Computed values

crystal & symmetry & system & functional & result \\
\hline
T′-La2CuO4 & I4/mmm & XPS O 1s signal, reference: IrO2, in space group 136 & DFT-r2SCAN & electron binding energy with the valence band edge Ev taken as zero 527.69 eV; binding energy shift ΔEB -2.31 eV; initial-state shift -3.22 eV; screening contribution to the core-level shift 0.91 eV \\
magnesium zinc oxide Mg2ZnO3 & P-3m1 & XPS Mg 2p3/2 signal & DFT-HSE06 & electron binding energy with the valence band edge Ev taken as zero 47.00 eV \\
indium tungsten oxide In2WO4 & P-3m1 & XPS In 3d5/2 signal & r²SCAN+U & electron binding energy with the valence band edge Ev taken as zero 444.20 eV \\
strontium aluminum oxide SrAl12O19 & P6_3/mmc & XPS O 1s signal & DFT-HSE06 & electron binding energy with the valence band edge Ev taken as zero 527.76 eV \\
lead zirconium titanium oxide Pb2ZrTiO6 & R3m & XPS O 1s signal, reference: IrO2, in space group 136 & DFT-r2SCAN & electron binding energy with the valence band edge Ev taken as zero 527.84 eV; binding energy shift ΔEB -2.16 eV; initial-state shift -3.10 eV; screening contribution to the core-level shift 0.94 eV \\
trirutile-type Bi2MgO6 & - & XPS Bi 4f7/2 signal & DFT-HSE06 & electron binding energy with the valence band edge Ev taken as zero 154.73 eV \\
1T-HfS2 & - & XPS S 2p3/2 signal & DFT-HSE06 & electron binding energy with the valence band edge Ev taken as zero 160.09 eV \\
GaSe & P-6m2 & Ga 2p3/2 core level & DFT-HSE06 & electron binding energy with the valence band edge Ev taken as zero 1114.26 eV \\
MgS & F-43m & S 2p3/2 core level & DFT-HSE06 & electron binding energy with the valence band edge Ev taken as zero 159.30 eV \\
ordered Ge0.5Si0.5O2 & P3_121 & XPS Ge 3d5/2 signal & DFT-HSE06 & electron binding energy with the valence band edge Ev taken as zero 28.47 eV \\
ordered Cd0.25Zn0.75Te & P-43m & XPS Te 3d5/2 signal & DFT-HSE06 & electron binding energy with the valence band edge Ev taken as zero 569.05 eV \\
Cu2ZnSiS4 & Pmn2_1 & XPS Cu 2p signal, reference: copper, in space group 225 & DFT-r2SCAN & electron binding energy with the valence band edge Ev taken as zero 932.43 eV; binding energy shift ΔEB -0.27 eV; initial-state shift -1.39 eV; screening contribution to the core-level shift 1.13 eV \\
Ag3PS4 & Pmn2_1 & XPS S 2p signal, reference: 2H-TaS2, in space group 194 & DFT-r2SCAN & electron binding energy with the valence band edge Ev taken as zero 161.84 eV; binding energy shift ΔEB 1.03 eV; initial-state shift 0.45 eV; screening contribution to the core-level shift 0.58 eV \\
rock-salt NiO & - & XPS O 1s signal, reference: IrO2, in space group 136 & DFT-r2SCAN & electron binding energy with the valence band edge Ev taken as zero 529.21 eV; binding energy shift ΔEB -0.79 eV; initial-state shift -1.82 eV; screening contribution to the core-level shift 1.02 eV \\
barium silver sulfide BaAg2S2 & P-3m1 & XPS Ag 3d signal, reference: silver, in space group 225 & DFT-r2SCAN & electron binding energy with the valence band edge Ev taken as zero 367.51 eV; binding energy shift ΔEB -0.79 eV; initial-state shift -1.74 eV; screening contribution to the core-level shift 0.94 eV \\
palmierite-type Sr3V2O8 & - & XPS V 2p signal, reference: vanadium, in space group 229 & DFT-r2SCAN & electron binding energy with the valence band edge Ev taken as zero 514.04 eV; binding energy shift ΔEB 1.94 eV; initial-state shift -0.34 eV; screening contribution to the core-level shift 2.29 eV \\
hexagonal InGaO3 & P63/mmc & In 3d core level, reference: indium, in space group 139 & DFT-r2SCAN & electron binding energy with the valence band edge Ev taken as zero 442.46 eV; binding energy shift ΔEB -1.44 eV; initial-state shift -3.21 eV; screening contribution to the core-level shift 1.77 eV \\
ZrS2I2 & C2/m & XPS Zr 3d5/2 signal & DFT-HSE06 & electron binding energy with the valence band edge Ev taken as zero 178.87 eV \\
ordered Hf0.75Zr0.25O2 & P1 & XPS Hf 4f7/2 signal & DFT-HSE06 & electron binding energy with the valence band edge Ev taken as zero 13.65 eV \\
InAlN2 & Pmc21 & In 3d core level, reference: indium, in space group 139 & DFT-r2SCAN & electron binding energy with the valence band edge Ev taken as zero 442.98 eV; binding energy shift ΔEB -0.92 eV; initial-state shift -2.17 eV; screening contribution to the core-level shift 1.25 eV \\
Ag2ZnSiO4 & Pc & XPS O 1s signal & DFT-HSE06 & electron binding energy with the valence band edge Ev taken as zero 527.70 eV \\
lanthanum yttrium oxide La3YO6 & R-3 & XPS La 3d5/2 signal & DFT-HSE06 & electron binding energy with the valence band edge Ev taken as zero 826.68 eV \\
YAP (YAlO3) & - & XPS Y 3d signal, reference: yttrium, in space group 194 & DFT-r2SCAN & electron binding energy with the valence band edge Ev taken as zero 155.04 eV; binding energy shift ΔEB -0.76 eV; initial-state shift -3.15 eV; screening contribution to the core-level shift 2.39 eV \\